Computed values

## Fe4Mn8In3Ga (Pm-3m, #221)
DFT (r2SCAN) results
density of states within about 0.4 eV of the Fermi energy: 0.869 states/eV per atom
spin polarization ratio near the Fermi energy: -49.15 %
largest atomic spin magnetic moment: 3.552 μ_B

## Cd2GaAsS2 (Pmn21, #31)
r²SCAN+rVV10 results
shear modulus G: 23 GPa
Young's modulus E: 63 GPa

## HfZr2Sb2 (P4/mbm)
DFT (r2SCAN) results
hafnium electric field gradient (Vzz): -8.69 ×10²¹ V/m²
electric field gradient asymmetry η at the hafnium nucleus: 0.00
Hf quadrupolar coupling constant CQ (absolute value): 708 MHz
Hf NQR frequency ν_NQR (highest line): 152 MHz
zirconium electric field gradient (Vzz): -3.59 ×10²¹ V/m²
electric field gradient asymmetry η at the zirconium nucleus: 0.85

## 2H-molybdenum ditelluride
r²SCAN+rVV10 results
shear modulus G: 30 GPa
Young's modulus E: 71 GPa

## Hf6ZnGa (P4/mmm, #123)
DFT (r2SCAN) results
DOS at the Fermi level (SOC included): 0.87 per eV per atom

## La3AgZn2 (P4/mmm, #123)
DFT (r2SCAN) results
intensity reflection coefficient at 450 nm: 59 %
intensity reflection coefficient at 550 nm: 58 %
intensity reflection coefficient at 633 nm: 59 %
intensity reflection coefficient at 650 nm: 60 %

## La2RuZn (P21/m, #11)
DFT (r2SCAN) results
density of electronic states at εF: 0.76 per eV per atom

## YPd4Sn (Pbam, #55), 119Sn Mössbauer spectrum
DFT (r2SCAN) results
Sn Mössbauer isomer shift with respect to CaSnO3 or SnO2: 1.52 mm/s
Mössbauer quadrupole splitting of tin: -1.39 mm/s
tin electric field gradient (Vzz): 15.3 ×10²¹ V/m²
electric field gradient asymmetry η at the tin nucleus: 0.80

## SnBi2 (C2/m, #12)
r²SCAN+rVV10 results
density of electronic states at εF: 0.50 per eV per atom

## SbP5O14 (Pnma, #62), fluorine-on-oxygen substitution, 4c site (0.47, 0.25, 0.17)
DD-RSH-CAM results
remark: further charges may be stable
trap level Et − Ev (1-/1+): 5.06 eV
trap depth Ec − Et (1-/1+): 3.24 eV

## MgVMo3N6 (P-6c2, #188), (11-20) facet
DFT (PBEsol) results
specific surface energy: 2.46 J/m^2

## scheelite-type yttrium orthovanadate, biaxially strained by -2% in the (100) plane
HSE06+BSE results
EB of the lowest-lying direct exciton: 0.910 eV
energy of the lowest optically active exciton: 3.716 eV
BSE refractive index at 589 nm: 2.288
expt.: unstrained YVO4 (tetragonal, I41/amd): refractive index 2.1 (single crystal, average index)

## SnGe3O8 (Immm, #71), (001) facet, 2 O termination above SnGe3O4
DFT (r2SCAN) results
specific surface energy: 1.16 J/m^2

## MgZn3Se2Te2 (P3m1, #156)
DFT (r2SCAN) results
hole effective mass (harmonic mean over directions): 0.349 m_e

## Y2ZnSe4 (Fd-3m, #227), (111) facet, a half layer of Y termination above Zn
r²SCAN+rVV10 results
specific surface energy: 0.74 J/m^2

## Zr63Cu (Im-3m)
DFT (r2SCAN) results
theoretical density: 6.55 g/cm^3
energy above the lowest-energy combination of other phases: 105 meV atom⁻¹
E_coh: 5.56 eV per atom
N(EF): 1.42 per eV per atom

## Ba8SrCa3W4O24 (P-1, #2)
DFT (r2SCAN) results
strontium electric field gradient (Vzz): 1.69 ×10²¹ V/m²
electric field gradient asymmetry η at the strontium nucleus: 0.60
Sr quadrupolar coupling constant CQ (absolute value): 12.5 MHz
Sr NQR frequency ν_NQR (highest line): 2.02 MHz

## NaInSeTe (I212121, #24)
rev-vdW-DF2 results
computed bandgap: 1.25 eV

## AlSiP3 (Pnma, #62), (100) facet, 5.9 Å slab
hybrid DFT (HSE06) results
mean nearest-neighbour distance: 2.258 angstrom
slab thickness between the outermost nuclei: 4.564 angstrom
min. internuclear distance: 2.192 angstrom

## InHfTe2 (R3m, #160)
r²SCAN+rVV10 results
volume-normalized absorption cross section of a small nanosphere in water (400–700 nm): 15 μm²/μm³
volume-normalized absorption cross section of a small nanosphere in water (700–1350 nm): 6.5 μm²/μm³

## Ba2CaP2 (P21/c, #14)
r²SCAN+rVV10 results
root-mean-square displacement of Ba along one axis at 0 K: 0.044 angstrom
root-mean-square displacement of Ca along one axis at 0 K: 0.052 angstrom
root-mean-square displacement of P along one axis at 0 K: 0.059 angstrom

## Mg8RhSn2 (Immm, #71)
DFT (r2SCAN) results
unscreened Drude plasma frequency ħω_p: 3.99 eV
minimum unscreened ħω_p over polarizations: 3.60 eV
lowest plasmon energy: 12.35 eV
plasmonic figure of merit −ε′/ε″ at 633 nm: 0.07
solar absorptance αs (opaque): 38 %
VLT (10 nm film): 12 %

## Sc(SH)S (Cmc21, #36)
r²SCAN+rVV10 results
average volume per atom: 19.8 Å^3/atom

## amorphous arsenic-tellurium (17 at.% As and 83 at.% Te)
r²SCAN+rVV10 results
remark: a learned potential made the glass
cv (harmonic, 500 K): 0.208 J/g·K
cv (harmonic, 600 K): 0.209 J/g·K